YZrCo2 (space group Amm2) by r²SCAN → energy above the hull (EAH) 153 meV per atom, cohesive energy (E_coh) 4.88 eV per atom, Fermi-level density of states 0.54 per eV per atom, γ_bare 5.04 mJ/(mol K²), volumetric mass density 6.61 g/cc
ordered Mg0.5Zn0.5Pd2 (space group C2/m) by r²SCAN → energy above the hull (EAH) 37 meV per atom, cohesive energy (E_coh) 3.76 eV per atom, Fermi-level density of states 0.30 per eV per atom, γ_bare 2.13 mJ/(mol K²), volumetric mass density 9.69 g/cc